| compound | method | remark | result |
|---|---|---|---|
| B73N27 glass (ρ = 2.450 g/cm³) | r²SCAN+rVV10 | a learned potential made the glass | Young's modulus 336.546 GPa; average coordination number 4.392; average bond distance 1.667 angstrom; energy of formation -0.355 eV/atom; hydrostatic stress (compression positive) -3.043 GPa |
| C16H8Si76 glass (ρ = 2.123 g/cm³) | r²SCAN+rVV10 | a learned potential made the glass | Young's modulus 103.823 GPa; average bond distance 2.233 angstrom; energy of formation 0.304 eV/atom; hydrostatic stress (compression positive) -3.954 GPa |
| B65N35 glass (ρ = 2.966 g/cm³) | r²SCAN+rVV10 | a learned potential made the glass | Young's modulus 526 GPa; average coordination number 4.30; average bond distance 1.633 angstrom; energy of formation -0.497 eV/atom; hydrostatic stress (compression positive) 6.6 GPa |
| B77C12N5Si6 glass (ρ = 1.938 g/cm³) | r²SCAN+rVV10 | a learned potential made the glass | Young's modulus 198.302 GPa; average bond distance 1.763 angstrom; energy of formation 0.247 eV/atom; hydrostatic stress (compression positive) -6.745 GPa |